Computed values

| Formula | Symmetry | Theory | Result |
|---|---|---|---|
| B2 Ba2 S6 Zn1 | C2/m, #12 | r2SCAN meta-GGA | formation energy from the elements -1.29 eV atom⁻¹ |
| Al1 Pu3 | Pm-3m, #221 | r2SCAN meta-GGA | average screening contribution to the Al 2p3/2 shift 0.00 eV |